Calculated properties

We ran r2SCAN + spin-orbit coupling on holes in CaGeO3 perovskite (Pnma) and found that its Seebeck coefficient at 300 K (doping 1e+18 per cm³) is 674 μV/K, its Seebeck coefficient at 300 K (doping 1e+19 per cm³) is 476 μV/K, its Seebeck coefficient at 300 K (doping 1e+20 per cm³) is 283 μV/K and its Seebeck coefficient at 300 K (doping 1e+21 per cm³) is 124 μV/K.